DFT results

PdAuIn2 (space group P-3m1) / r²SCAN / density of states within about 0.2 eV of the Fermi energy 0.402 states/eV per atom / average Fermi velocity 9.574 10⁵ m/s / VRH shear modulus G 14.84 GPa / polycrystalline Young's modulus (Hill) 42.32 GPa / elastic tensor component C11 100.0 GPa / elastic tensor component C12 93.76 GPa
WAl (space group Pmma) / r²SCAN / density of states within about 0.2 eV of the Fermi energy 0.442 states/eV per atom / average Fermi velocity 6.051 10⁵ m/s / ħω_p (directional average) 6.075 eV / orientationally averaged ρλ figure of merit 9.643 10⁻¹⁶ Ω m²